{"compound": "Al4Co4La3", "space_group": "I-43m", "method": "r²SCAN", "magnetization M [μ_B/atom]": 0.00}
{"compound": "CaPt4Sb2", "space_group": "P42/mnm", "method": "r²SCAN", "density of states at the Fermi level with spin-orbit coupling [per eV per atom]": 0.43}